Simulation summary

crystal & symmetry & method & result \\
\hline
tin sesquioxide (Sn2O3) & C2/m & LDA & conventional cell volume (Z = 4) 293.6 Å³ \\
Ca2Hf3Ge4 & Pnma & r²SCAN & conventional cell volume (Z = 4) 760.3 Å³ \\
lithium gallium selenide (LiGaSe2) & Pna21 & rVV10 & conventional cell volume (Z = 4) 386.1 Å³; volume per atom 24.13 Å³ \\
VW3 & Immm & SOGGA & conventional cell volume (8 atoms) 119.4 Å³ \\